[r2SCAN meta-GGA] Ce3Pd6Sb5 (Pmmn): energy above hull = 0.0 meV/atom, cohesive energy = 4.46 eV/atom, states at Fermi level = 0.56 per eV per atom, unenhanced Sommerfeld coefficient = 18.3 mJ/(mol K²), density = 9.00 g/cm³, formation energy with spin-orbit coupling = -0.939 eV/atom